Task: estimate the r2SCAN+rVV10 result for I4/m Zr5Te4(110) on F-43m AlAs(110) (remark: this method failed a lab check: work of separation).
Answer: work of separation 0.62 J/m²

Task: estimate the r2SCAN+rVV10 result for a tetragonal PrOCl(001)/tetragonal Cu$_{2}$ZnGeSe$_{4}$(001) junction.
Answer: work of separation 0.423 J/m², shortest distance across 2.67 Å and interface dipole -0.161 eV

Task: estimate the r2SCAN+rVV10 result for a cubic FeCo(110)/rhombohedral BaGeF$_{6}$(01$\bar{1}$2) junction (remark: this method failed a lab check: work of separation).
Answer: work of separation 0.592 J/m²

Q: What does r2SCAN+rVV10 give for Fm-3m TaC(100) on I4/mmm Ba2SnO4(001) (remark: this method failed a lab check: work of separation)?
A: The work of separation is 0.80 J/m².

Q: What does r2SCAN+rVV10 give for a cubic CoSi$_{2}$(110)/triclinic Mg$_{2}$V$_{2}$O$_{7}$(001) junction (remark: this method failed a lab check: work of separation)?
A: The work of separation is 0.86 J/m².

Q: What does r2SCAN+rVV10 give for a monoclinic TaSb$_{2}$(20$\bar{1}$)/cubic Nb$_{3}$Ge(100) junction?
A: The work of separation is 2.61 J/m², the shortest distance across is 2.67 Å and the contact potential is 1.20 eV.

Task: estimate the r2SCAN+rVV10 result for a M-NdNbO$_{4}$(22$\bar{1}$)/trigonal La$_{2}$O$_{3}$(0001) junction.
Answer: work of separation 1.77 J/m², shortest distance across 2.17 Å and interface dipole 0.91 eV

Q: What does r2SCAN+rVV10 give for a trigonal Si$_{3}$N$_{4}$(10$\bar{1}$0)/tetragonal BaSrTi$_{2}$O$_{6}$(100) [perovskite (110)] junction?
A: The work of separation is 2.96 J/m², the shortest distance across is 1.62 Å and the interface dipole is 3.77 eV.

Q: What does r2SCAN+rVV10 give for Ca(001) bonded to Ti-terminated Ti$_{2}$AlN(0001)?
A: The work of separation is 2.06 J/m², the work of adhesion (at most twice the metal's surface energy) is 1.10 J/m², the contact angle is 0 degrees and the spacing is 2.81 Å.

Task: estimate the r2SCAN+rVV10 result for Pt(111) bonded to LaPO$_{4}$(010) (remark: this method failed a lab check: a work of adhesion's change between two substrates).
Answer: work of separation 0.69 J/m², work of adhesion (at most twice the metal's surface energy) 0.69 J/m² and contact angle 132 degrees

Q: What does r2SCAN+rVV10 give for a cubic Ca(100)/cubic YIr$_{2}$(111) junction, coincidence cell 3?
A: The work of separation is 2.70 J/m², the shortest distance across is 2.71 Å and the contact potential is -0.698 eV.

Q: What does r2SCAN+rVV10 give for a cubic TiW(100) [bcc (100)]/FeSi-type PdGa(100) junction?
A: The work of separation is 3.35 J/m², the shortest distance across is 2.55 Å and the contact potential is -0.53 eV.